RbCuO<sub>2</sub> (Cmcm) was studied in r2SCAN meta-GGA, where its ε<sub>inf</sub> equals 3.59, its frequency of the lowest Γ-point optical mode equals 73 cm⁻¹, its highest phonon frequency at Γ with the non-analytical term correction equals 705 cm⁻¹, its lowest polar phonon frequency equals 73 cm⁻¹ and its birefringence Δn at zero frequency equals 1.044.
Sn(SO4)2·2H2O (P21/c) was studied in HSE06 hybrid DFT, where its ε<sub>inf</sub> equals 2.55, its n equals 1.60, its double refraction equals 0.042, its normal-incidence reflectance below the band gap equals 0.053 and its electronic polarisability equals 14.5 Å³ per formula unit.
Ca2HfO6Ru (P21/c) was studied in PBEsol+U, where its ε<sub>inf</sub> equals 6.17, its lattice contribution to the static dielectric constant equals 15.9, its n equals 2.48, its double refraction equals 0.065, its normal-incidence reflectance below the band gap equals 0.181 and its electronic polarisability equals 18.0 Å³ per formula unit.
CaCu<sub>2</sub>GeS<sub>4</sub> (I-42m) was studied in r2SCAN meta-GGA, where its ε<sub>inf</sub> equals 6.71, its lattice contribution to the static dielectric constant equals 3.17, its n equals 2.59, its double refraction equals 0.051, its normal-incidence reflectance below the band gap equals 0.196 and its electronic polarisability equals 25.6 Å³ per formula unit.
CuInF6 (R-3) was studied in r²SCAN and HSE06, where its ε<sub>inf</sub> equals 2.83, its lattice contribution to the static dielectric constant equals 3.34, its n equals 1.68, its double refraction equals 0.042, its normal-incidence reflectance below the band gap equals 0.065 and its electronic polarisability equals 9.04 Å³ per formula unit.
Within HSE06 hybrid DFT, BiMgVO<sub>5</sub> (P2<sub>1</sub>/c) is found to have an ε<sub>inf</sub> of 3.94, a n of 1.99, a double refraction of 0.230, a normal-incidence reflectance below the band gap of 0.109 and an electronic polarisability of 13.2 Å³ per formula unit.
tetragonal TlInTe<sub>2</sub> was studied in HSE06 hybrid DFT, where its ε<sub>inf</sub> equals 10.9, its n equals 3.30, its double refraction equals 0.181, its normal-incidence reflectance below the band gap equals 0.286 and its electronic polarisability equals 24.0 Å³ per formula unit.
Within r2SCAN meta-GGA, Ba(IO<sub>3</sub>)<sub>2</sub>·H<sub>2</sub>O (C2/c) (remark: has imaginary modes) is found to have an ε<sub>inf</sub> of 3.21, a n of 1.79, a double refraction of 0.119, a normal-incidence reflectance below the band gap of 0.080, an electronic polarisability of 18.2 Å³ per formula unit and an ω<sub>LO</sub>,max of 3600 cm⁻¹.
AgCr(SO<sub>4</sub>)<sub>2</sub> (C2/m) was studied in HSE06 hybrid DFT, where its ε<sub>inf</sub> equals 3.00, its n equals 1.73, its double refraction equals 0.054, its normal-incidence reflectance below the band gap equals 0.072 and its electronic polarisability equals 14.3 Å³ per formula unit.
triclinic Mg<sub>2</sub>B<sub>2</sub>O<sub>5</sub> was studied in HSE06 hybrid DFT, where its ε<sub>inf</sub> equals 2.64, its n equals 1.62, its double refraction equals 0.079, its normal-incidence reflectance below the band gap equals 0.057 and its electronic polarisability equals 7.20 Å³ per formula unit. In experiments on Mg2B2O5 (suanite, P21/c), the refractive index is 1.639 (at 589 nm, biaxial crystal).
Within r2SCAN meta-GGA, CaMgIn<sub>4</sub>S<sub>8</sub> (R3m) is found to have an ε<sub>inf</sub> of 6.03, a lattice contribution to the static dielectric constant of 6.92, a n of 2.45, a double refraction of 0.061, a normal-incidence reflectance below the band gap of 0.177 and an electronic polarisability of 49.5 Å³ per formula unit.
La<sub>2</sub>Pt<sub>2</sub>O<sub>5</sub> (P4<sub>2</sub>/m) was studied in r2SCAN meta-GGA, where its ε<sub>inf</sub> equals 6.58, its lattice contribution to the static dielectric constant equals 12.2, its n equals 2.56, its double refraction equals 0.287, its normal-incidence reflectance below the band gap equals 0.193 and its electronic polarisability equals 19.8 Å³ per formula unit.